crystal & space group & case & method & result \\
\hline
Nb2VC2 & C2/m & - & r²SCAN & λ_ep 0.37; relative contribution of the three lowest phonon branches to λ 19 %; superconducting T_c 0.28 K; superconducting Tc from anisotropic theory 0.31 K; critical temperature T_c estimated with McMillan's equation 0.33 K; Allen–Dynes T_c 0.33 K \\
β-Ga2O3 & C2/m, #12 & defect pair of a titanium-for-gallium substitution and a gallium vacancy & PBE0 & charge-state transition level (+/0) referenced to the VBM 1.02 eV; charge-state transition level (0/2-) referenced to the VBM 2.09 eV \\